According to DFT (r2SCAN), tetragonal Cu$_{2}$Hf$_{2}$P$_{2}$SiSn in P$\bar{4}$m2 has a volume of the conventional unit cell of 128.1 Å³ and a number of atoms in the cell of 8.

At the DFT-LDA level, rhombohedral PdPt$_{3}$Se$_{8}$ in R$\bar{3}$ shows a volume of the conventional unit cell (hexagonal axes) of 678.8 Å³, a number of atoms in the cell of 36 and a volume per atom of 18.85 Å³.

At the GFN1-xTB (tight binding) level, rhombohedral AsGa$_{3}$InP$_{3}$ in R3m shows a volume of the conventional unit cell (hexagonal axes) of 561.7 Å³ and a number of formula units Z of 3.

At the r2SCAN+rVV10 level, K2CuP in Cmcm shows a volume of the conventional unit cell (Z = 4) of 405.8 Å³ and a volume per atom of 25.36 Å³.

At the DFT (r2SCAN) level, orthorhombic C$_{2}$TaTi$_{3}$V$_{2}$ in Pmm2 shows a volume of the conventional unit cell (8 atoms) of 113.2 Å³.

At the r2SCAN+rVV10 level, monoclinic GaLaMg$_{2}$MnP$_{4}$ in P2$_{1}$/c shows a volume of the conventional unit cell of 825.1 Å³ and a number of atoms in the cell of 36.

According to DFT-LDA, tetragonal Au$_{3}$Cd$_{4}$Rh in P4/mmm has a volume of the conventional unit cell (Z = 2) of 273.0 Å³.

According to r2SCAN+U, brannerite-type O$_{6}$V$_{2}$Zn has a volume of the conventional unit cell of 199.8 Å³ and a number of formula units Z of 2.

At the PBE+U level, orthorhombic CaCrO$_{7}$Si$_{2}$ in Cmcm shows a volume of the conventional unit cell (44 atoms) of 552.2 Å³ and a volume per atom of 12.55 Å³.

At the r2SCAN+rVV10 level, monoclinic BiPu$_{2}$Te$_{6}$Tl$_{3}$ in C2/m shows a volume of the conventional unit cell of 849.1 Å³ and a number of formula units Z of 2.

According to PET-OMat-S (machine-learned potential), orthorhombic BaGe$_{3}$Pd in Fmm2 has a volume of the conventional unit cell of 448.3 Å³ and a number of formula units Z of 4.

At the PET-OMat-S (machine-learned potential) level, rhombohedral La$_{2}$MgO$_{6}$Ti in R$\bar{3}$ shows a volume of the conventional unit cell (hexagonal axes) of 372.6 Å³ and a number of atoms in the cell of 30.

At the r2SCAN+D3(BJ) level, hexagonal La$_{2}$LuO$_{6}$Y in P$\bar{6}$m2 shows a volume of the conventional unit cell of 201.9 Å³ and a number of atoms in the cell of 10.

According to MACE-MPA-0 (machine-learned potential), orthorhombic AgCuNiSn in Pmn2$_{1}$ has a volume of the conventional unit cell of 123.1 Å³, a number of formula units Z of 2 and a volume per atom of 15.39 Å³.

According to HSE06+D3(BJ), Sb2Se3S in Cm has a volume of the conventional unit cell of 304.6 Å³ and a number of formula units Z of 2.

At the DFT (PBE) level, fcc Au shows a volume of the conventional unit cell (4 atoms) of 71.74 Å³ and a volume per atom of 17.93 Å³.